In4Co4BiSb3 [P-43m, No. 215] was studied in hybrid DFT (HSE06), where its cell volume V equals 232.9 Å³ and its number of atoms in the cell equals 12.
AlW [Cmmm, No. 65] was studied in DFT (r2SCAN), where its cell volume V equals 60.77 Å³ and its number of formula units Z equals 2.
Ge2SSe3 [C2] was studied in SevenNet-0 (machine-learned potential), where its cell volume V equals 340.7 Å³ and its number of formula units Z equals 2.
Within DFT (r2SCAN), BaNiAlSi2 [Pnma, No. 62] is found to have a cell volume V (20 atoms) of 414.6 Å³ and a volume per atom of 20.73 Å³.
rocksalt ZrN was studied in TM, where its cell volume V (Z = 4) equals 96.13 Å³.
Within DFT (r2SCAN), Cu2AgAl3O6 [C2/m, No. 12] is found to have a cell volume V (Z = 2) of 246.1 Å³ and a volume per atom of 10.26 Å³.
Within r2SCAN+SOC, Ti3ZnAl2 [Cmmm, No. 65] is found to have a cell volume V of 189.0 Å³ and a number of formula units Z of 2.
CuS [F-43m, No. 216] was studied in r2SCAN+D3(BJ), where its cell volume V equals 135.1 Å³ and its number of formula units Z equals 4.
Within DFT (r2SCAN), MgTaO3 [P-1] is found to have a cell volume V (10 atoms) of 110.7 Å³.
KCuCrF6 [I-4m2, No. 119] was studied in DFT (r2SCAN), where its cell volume V equals 245.0 Å³, its number of atoms in the cell equals 18 and its volume per atom equals 13.61 Å³.
RbCr4O8 [I4/m] was studied in r2SCAN+U, where its cell volume V (Z = 2) equals 285.7 Å³.
Within DFT (LDA), chalcopyrite MgSnP2 is found to have a cell volume V (16 atoms) of 387.4 Å³.
Within SevenNet-l3i5 (machine-learned potential), Ba2TiSnO6 [P4/mmm] is found to have a cell volume V of 139.0 Å³, a number of atoms in the cell of 10 and a volume per atom of 13.90 Å³.
Within DFT (PBEsol), PbCd2SeTe2 [Cm, No. 8] is found to have a cell volume V (Z = 4) of 769.8 Å³ and a volume per atom of 32.07 Å³.
KCuInCl6 [C2, No. 5] was studied in r2SCAN+U+rVV10, where its cell volume V equals 482.0 Å³ and its number of atoms in the cell equals 18.
Ag2Pd3Sn2 [R3m, No. 160] was studied in DFT (LDA), where its cell volume V (hexagonal axes) equals 365.4 Å³ and its number of atoms in the cell equals 21.
InAlS3 [R32] was studied in PBE+D3, where its cell volume V (hexagonal axes, Z = 6) equals 591.2 Å³.
AgHg2GaSe4 [I-42m, No. 121] was studied in PET-OMat-S (machine-learned potential), where its cell volume V equals 451.9 Å³ and its number of formula units Z equals 2.
InAlPAs [Pmm2, No. 25] was studied in DFT (PBEsol), where its cell volume V equals 192.4 Å³ and its number of formula units Z equals 2.
Pb2TeBrCl [C2/m, No. 12] was studied in DFT (LDA), where its cell volume V equals 619.6 Å³, its number of formula units Z equals 4 and its volume per atom equals 30.98 Å³.
Hg6S3Se2Te [Cm, No. 8] was studied in Stillinger-Weber (force field), where its cell volume V equals 657.2 Å³, its number of formula units Z equals 2 and its volume per atom equals 27.38 Å³.
Within rVV10, C6H2B2F2Se4 [P-1, No. 2] is found to have a cell volume V (16 atoms) of 252.8 Å³ and a volume per atom of 15.80 Å³.
Within r2SCAN+rVV10, YAg3Cl6 [R-3] is found to have a cell volume V (hexagonal axes) of 723.0 Å³ and a number of formula units Z of 3.
Nb6CN5 [P2/m] was studied in PET-OMat-S (machine-learned potential), where its cell volume V equals 134.0 Å³ and its number of formula units Z equals 1.
Within DFT (PBEsol), TiCo2Al [P4/mmm] is found to have a cell volume V of 48.18 Å³ and a number of atoms in the cell of 4.
Li2CrF6 [P42/mnm, No. 136] was studied in PET-OMat-S (machine-learned potential), where its cell volume V equals 195.0 Å³ and its number of formula units Z equals 2.
Within SevenNet-l3i5 (machine-learned potential), Bi2P2Te2S [P2/m, No. 10] (remark: doubtful: it relaxed to a cell whose proportions differ from the given one's by over 8%) is found to have a cell volume V of 404.3 Å³, a number of atoms in the cell of 14 and a volume per atom of 28.88 Å³.
Within DFT (r2SCAN), Li10MgCd2H16 [R-3m, No. 166] is found to have a cell volume V (hexagonal axes, Z = 3) of 816.1 Å³.
Within DFT (r2SCAN), LiBC4N4 [P-43m, No. 215] is found to have a cell volume V (10 atoms) of 165.6 Å³.
ReFe4Ir [Cmmm] was studied in DFT (r2SCAN), where its cell volume V equals 151.6 Å³ and its number of formula units Z equals 2.
BaTiPt [P4/nmm, No. 129] was studied in DFT (r2SCAN), where its cell volume V (Z = 2) equals 159.1 Å³ and its volume per atom equals 26.51 Å³.
4H-CdI2 was studied in PBE+D3(BJ), where its cell volume V (Z = 2) equals 212.4 Å³.